Calculated properties

According to r²SCAN+rVV10, HgIn₃F₃ in P2₁/m has a distance to the convex hull of 87 meV per atom, a cohesive energy of 3.16 eV per atom, a density of states at the Fermi level of 0.27 per eV per atom, an unrenormalized Sommerfeld coefficient γ0 of 4.55 mJ/(mol K²), a density of 6.87 g/cc and a formation energy with SOC of -1.544 eV per atom.

At the DFT (r2SCAN) level, LaInAl in P6̄m2 shows a distance to the convex hull of 18 meV per atom, a cohesive energy of 3.90 eV per atom, a density of states at the Fermi level of 0.50 per eV per atom, an unrenormalized Sommerfeld coefficient γ0 of 3.54 mJ/(mol K²) and a density of 5.64 g/cc.

According to DFT (r2SCAN), CaNi4Cu in F-43m has a distance to the convex hull of 120 meV per atom, a cohesive energy of 4.07 eV per atom, a density of states at the Fermi level of 0.73 per eV per atom, an unrenormalized Sommerfeld coefficient γ0 of 10.32 mJ/(mol K²) and a density of 7.09 g/cc.

At the DFT (r2SCAN) level, CaPdPt₂ in R3̄m shows a distance to the convex hull of 5 meV per atom, a cohesive energy of 5.17 eV per atom, a density of states at the Fermi level of 0.59 per eV per atom, an unrenormalized Sommerfeld coefficient γ0 of 5.60 mJ/(mol K²), a density of 12.17 g/cc and a formation energy with SOC of -0.763 eV per atom.

At the r²SCAN+rVV10 level, SrScAs in P4/nmm shows a distance to the convex hull of 86 meV per atom, a cohesive energy of 4.13 eV per atom, a density of states at the Fermi level of 0.56 per eV per atom, an unrenormalized Sommerfeld coefficient γ0 of 3.96 mJ/(mol K²) and a density of 3.92 g/cc.

At the r²SCAN+rVV10 level, BaZnBiAs in I4/mmm shows a distance to the convex hull of 41 meV per atom, a cohesive energy of 3.17 eV per atom, a density of states at the Fermi level of 0.12 per eV per atom, an unrenormalized Sommerfeld coefficient γ0 of 1.08 mJ/(mol K²), a density of 7.19 g/cc and a formation energy with SOC of -0.796 eV per atom.

At the DFT (r2SCAN) level, ZrFe₃Si₂ in C2/m shows a distance to the convex hull of 28 meV per atom, a cohesive energy of 5.29 eV per atom, a density of states at the Fermi level of 0.40 per eV per atom, an unrenormalized Sommerfeld coefficient γ0 of 5.58 mJ/(mol K²) and a density of 6.36 g/cc.

According to DFT (r2SCAN), K₂GdIrO₆ in Fm3̄m has a distance to the convex hull of 0.0 meV per atom, a cohesive energy of 4.84 eV per atom, a density of states at the Fermi level of 0.45 per eV per atom, an unrenormalized Sommerfeld coefficient γ0 of 10.6 mJ/(mol K²), a density of 6.08 g/cc and a formation energy with SOC of -1.866 eV per atom.

According to DFT (r2SCAN), VNi₂ in Cmcm has a distance to the convex hull of 50 meV per atom, a cohesive energy of 4.84 eV per atom, a density of states at the Fermi level of 0.82 per eV per atom, an unrenormalized Sommerfeld coefficient γ0 of 5.79 mJ/(mol K²) and a density of 8.29 g/cc.

At the DFT (r2SCAN) level, Pd2Ag5 in C2/c shows a distance to the convex hull of 13 meV per atom, a cohesive energy of 3.28 eV per atom, a density of states at the Fermi level of 0.27 per eV per atom, an unrenormalized Sommerfeld coefficient γ0 of 4.41 mJ/(mol K²) and a density of 10.79 g/cc.

According to DFT (r2SCAN), HoAu3 in Pmmn (remark: 4f levels left out) has a distance to the convex hull of 0.0 meV per atom, a density of states at the Fermi level of 0.32 per eV per atom, an unrenormalized Sommerfeld coefficient γ0 of 2.96 mJ/(mol K²), a density of 16.1 g/cc and a formation energy with SOC of -0.784 eV per atom.

According to DFT (r2SCAN), La₃SnO₂ in I4/mmm has a distance to the convex hull of 16 meV per atom, a cohesive energy of 5.86 eV per atom, a density of states at the Fermi level of 0.35 per eV per atom, an unrenormalized Sommerfeld coefficient γ0 of 4.98 mJ/(mol K²), a density of 6.61 g/cc and a formation energy with SOC of -2.406 eV per atom.

According to DFT (r2SCAN), Pd6AuSb in P-6m2 has a distance to the convex hull of 11 meV per atom, a cohesive energy of 4.07 eV per atom, a density of states at the Fermi level of 0.48 per eV per atom, an unrenormalized Sommerfeld coefficient γ0 of 9.04 mJ/(mol K²), a density of 12.53 g/cc and a formation energy with SOC of -0.252 eV per atom.

According to DFT (r2SCAN), La₈Zn₂Sn in C2/m has a distance to the convex hull of 36 meV per atom, a cohesive energy of 3.72 eV per atom, a density of states at the Fermi level of 0.94 per eV per atom, an unrenormalized Sommerfeld coefficient γ0 of 24.3 mJ/(mol K²), a density of 6.51 g/cc and a formation energy with SOC of -0.298 eV per atom.

At the DFT (r2SCAN) level, Mg₃TiIr₂ in Fd3̄m shows a distance to the convex hull of 0.0 meV per atom, a cohesive energy of 4.60 eV per atom, a density of states at the Fermi level of 0.40 per eV per atom, an unrenormalized Sommerfeld coefficient γ0 of 5.70 mJ/(mol K²), a density of 7.99 g/cc and a formation energy with SOC of -0.577 eV per atom.

According to DFT (r2SCAN), CaEuU₂O₈ in R3̄m has a distance to the convex hull of 8 meV per atom, a cohesive energy of 6.67 eV per atom, a density of states at the Fermi level of 0.57 per eV per atom, an unrenormalized Sommerfeld coefficient γ0 of 16.1 mJ/(mol K²), a density of 8.48 g/cc and a formation energy with SOC of -3.551 eV per atom.

At the DFT (r2SCAN) level, Ag4S2F in Cmcm shows a distance to the convex hull of 29 meV per atom, a cohesive energy of 3.01 eV per atom, a density of states at the Fermi level of 0.23 per eV per atom, an unrenormalized Sommerfeld coefficient γ0 of 3.78 mJ/(mol K²) and a density of 6.86 g/cc.

According to DFT (r2SCAN), AgZn8Ga2 in C2/m has a distance to the convex hull of 114 meV per atom, a cohesive energy of 1.75 eV per atom, a density of states at the Fermi level of 0.21 per eV per atom, an unrenormalized Sommerfeld coefficient γ0 of 5.6 mJ/(mol K²) and a density of 7.23 g/cc.

According to DFT (r2SCAN), Y₂RhCu in P4/mmm has a distance to the convex hull of 40 meV per atom, a cohesive energy of 4.94 eV per atom, a density of states at the Fermi level of 0.59 per eV per atom, an unrenormalized Sommerfeld coefficient γ0 of 5.56 mJ/(mol K²) and a density of 7.03 g/cc.

Experiment gives AgInSe2 (I-42d) a cohesive energy of 3.122 eV per atom (mass spectrometry). Experiment gives AgInSe2 (chalcopyrite, I-42d) a density of 5.81 g/cm³ (X-ray). At the r²SCAN+rVV10 level, AgInSe₂ in R3m shows a distance to the convex hull of 84 meV per atom, a cohesive energy of 3.22 eV per atom, a density of states at the Fermi level of 0.18 per eV per atom, an unrenormalized Sommerfeld coefficient γ0 of 1.72 mJ/(mol K²) and a density of 5.69 g/cc.

At the DFT (r2SCAN) level, Y₆Mg₂₃Sn in Fm3̄m shows a distance to the convex hull of 0.0 meV per atom, a cohesive energy of 2.39 eV per atom, a density of states at the Fermi level of 0.55 per eV per atom, an unrenormalized Sommerfeld coefficient γ0 of 39.0 mJ/(mol K²), a density of 2.72 g/cc and a formation energy with SOC of -0.143 eV per atom.

In the lab, TcSi (P213) shows a density of 7.848 g/cm³ (X-ray). At the DFT (r2SCAN) level, FeSi-type TcSi shows a distance to the convex hull of 0.0 meV per atom, a cohesive energy of 5.99 eV per atom, a density of states at the Fermi level of 0.68 per eV per atom, an unrenormalized Sommerfeld coefficient γ0 of 3.22 mJ/(mol K²) and a density of 7.84 g/cc.

At the DFT (r2SCAN) level, RuV₃S₆ in P1̄ shows a distance to the convex hull of 87 meV per atom, a cohesive energy of 4.84 eV per atom, a density of states at the Fermi level of 0.30 per eV per atom, an unrenormalized Sommerfeld coefficient γ0 of 7.1 mJ/(mol K²) and a density of 4.51 g/cc.

According to DFT (r2SCAN), La2RuAgC in P4/mmm has a distance to the convex hull of 9 meV per atom, a cohesive energy of 5.24 eV per atom, a density of states at the Fermi level of 0.48 per eV per atom, an unrenormalized Sommerfeld coefficient γ0 of 5.65 mJ/(mol K²) and a density of 7.40 g/cc.

At the r²SCAN+U level, AgCu₃Co₄O₁₂ in Im3̄ shows a distance to the convex hull of 134 meV per atom, a density of states at the Fermi level of 0.53 per eV per atom, an unrenormalized Sommerfeld coefficient γ0 of 24.8 mJ/(mol K²) and a density of 6.75 g/cc.

According to DFT (r2SCAN), LaMg₁₄Ni in Amm2 has a distance to the convex hull of 118 meV per atom, a cohesive energy of 1.99 eV per atom, a density of states at the Fermi level of 0.45 per eV per atom, an unrenormalized Sommerfeld coefficient γ0 of 17.0 mJ/(mol K²) and a density of 2.43 g/cc.

At the DFT (r2SCAN) level, SrAu₂SnGe in P4/nmm shows a distance to the convex hull of 0.0 meV per atom, a cohesive energy of 3.71 eV per atom, a density of states at the Fermi level of 0.34 per eV per atom, an unrenormalized Sommerfeld coefficient γ0 of 4.05 mJ/(mol K²), a density of 9.64 g/cc and a formation energy with SOC of -0.568 eV per atom.

According to DFT (r2SCAN), SrCuAuSn₂ in I4̄m2 has a distance to the convex hull of 57 meV per atom, a cohesive energy of 3.56 eV per atom, a density of states at the Fermi level of 0.31 per eV per atom, an unrenormalized Sommerfeld coefficient γ0 of 3.70 mJ/(mol K²), a density of 8.07 g/cc and a formation energy with SOC of -0.440 eV per atom.

At the DFT (r2SCAN) level, Ir₂HfSn in P6₃/mmc shows a distance to the convex hull of 139 meV per atom, a cohesive energy of 6.61 eV per atom, a density of states at the Fermi level of 0.62 per eV per atom, an unrenormalized Sommerfeld coefficient γ0 of 5.84 mJ/(mol K²), a density of 15.7 g/cc and a formation energy with SOC of -0.639 eV per atom.

According to DFT (r2SCAN), TmCr4Al8 in I4/mmm has a distance to the convex hull of 2 meV per atom, a density of states at the Fermi level of 0.29 per eV per atom, an unrenormalized Sommerfeld coefficient γ0 of 8.8 mJ/(mol K²), a density of 4.72 g/cc and a non-4f contribution to the total magnetic moment of 0.00 μB per formula unit.

According to DFT (r2SCAN), Co₃Si in Pnma has a distance to the convex hull of 96 meV per atom, a cohesive energy of 4.86 eV per atom, a density of states at the Fermi level of 0.60 per eV per atom, an unrenormalized Sommerfeld coefficient γ0 of 5.72 mJ/(mol K²) and a density of 8.03 g/cc.

At the DFT (r2SCAN) level, Hf₂TiNi₂Pd₂As₄ in Pm shows a distance to the convex hull of 40 meV per atom, a cohesive energy of 4.99 eV per atom, a density of states at the Fermi level of 0.10 per eV per atom, an unrenormalized Sommerfeld coefficient γ0 of 2.5 mJ/(mol K²), a density of 9.52 g/cc and a formation energy with SOC of -0.770 eV per atom.